Calculated properties

Formula & Space group & Case & Functional & Remark & Highest optical phonon frequency at Γ [cm^-1] \\
\hline
gold tantalum oxide AuTaO3 & R-3c & in the unit cell of AgTaO3 & DFT-HSE06 & without LO-TO splitting & 911 \\
lithium uranium niobium oxide LiUNbO6 & P21/c & - & DFT-r2SCAN & without LO-TO splitting & 920 \\
Ba3PdAs4 & Immm & - & PET-OMAD-S (machine-learned potential) & without LO-TO splitting & 232 \\
Ge2N2O & Cmc21 & uniaxial strain ∥ [010]: -1% & DFT-r2SCAN & without LO-TO splitting & 912 \\
VSrNO2 & Ima2 & - & DFT-r2SCAN & without LO-TO splitting & 968 \\
intermetallic TaCu3 & Pm-3m & in the unit cell of VCu3 & rVV10 & without LO-TO splitting & 210 \\
intermetallic Ti2TaAl3 & P2/m & - & EAM (force field) & doubtful: it relaxed to a cell whose proportions differ from the given one's by over 8%; without LO-TO splitting & 269 \\
cubic perovskite BaCrO3 & Pm-3m & - & DFT-r2SCAN & not the ground state; without LO-TO splitting & 463 \\
SiBr3 & R-3 & at 4 GPa & rVV10 & without LO-TO splitting & 561 \\
YCdCu & I4mm & - & DFT-HSE06 & without LO-TO splitting & 154 \\
barium manganese niobium oxide Ba2MnNbO6 & I4/mmm & - & r2SCAN+U & without LO-TO splitting & 780 \\
Pt2Se2ClF3 & P1 & - & rVV10 & without LO-TO splitting & 404 \\
indium aluminum arsenide InAl3As4 & P3m1 & - & rev-vdW-DF2 & without LO-TO splitting & 365 \\
lead lanthanum titanium oxide Pb4La4Ti7O24 & P3 & - & r2SCANh & without LO-TO splitting & 805 \\
intermetallic Cu7Ag & Fm-3m & - & BEEF-vdW & without LO-TO splitting & 237 \\
Ga4InAs2Sb3 & Imm2 & - & MACE-MPA-0+D3(BJ) (machine-learned potential) & without LO-TO splitting & 239 \\
CsScSe2O6 & Pnma & - & DFT-r2SCAN & without LO-TO splitting & 886 \\
ZrLi2TeO6 & R3 & - & DFT-r2SCAN & without LO-TO splitting & 810 \\
LaTi2CoIr & Cmcm & - & MACE-MPA-0 (machine-learned potential) & without LO-TO splitting & 273 \\
YHBr2 & P63/mmc & - & PET-OMAD-S+D3(BJ) (machine-learned potential) & without LO-TO splitting & 1162 \\
Cs3OI & Pm-3m & in the unit cell of Rb3OI & DFT-PBEsol & without LO-TO splitting & 123 \\
antiperovskite SnSr3O & - & uniaxial strain ∥ [001]: +1.6% & PBEsol+D3 & without LO-TO splitting & 276 \\
C8H7AsO2 & P21 & - & rVV10 & without LO-TO splitting & 3136 \\
Mo3TiSe2Te6 & P3m1 & uniaxial strain ∥ [1-100]: +2% & rVV10 & without LO-TO splitting & 293 \\
InCa2BaO4F & I4/mcm & - & SevenNet-0 (machine-learned potential) & without LO-TO splitting & 607 \\
calcium indium bromide CaInBr6 & Fm-3m & - & PET-MAD-S 1.6 (machine-learned potential) & without LO-TO splitting & 192 \\
indium gallium nitride In5GaN6 & P3m1 & - & DFT-r2SCAN & without LO-TO splitting & 668 \\
InSeS & P21/c & - & PET-MAD-S 1.6 (machine-learned potential) & without LO-TO splitting & 342 \\
thallium gold iodide TlAuI2 & C2/m & uniaxial strain ∥ [001]: +1% & DFT-PBEsol & without LO-TO splitting & 201 \\
intermetallic PtPdAg4 & Pmmm & - & DFT-HSE06 & without LO-TO splitting & 175 \\
potassium palladium uranium sulfide K2Pd3US6 & Fmmm & - & PBEsol+U & without LO-TO splitting & 348 \\
GeSb2S4 & R-3m & -3% isotropic strain within the (0001) plane & r2SCAN+rVV10 & without LO-TO splitting & 315 \\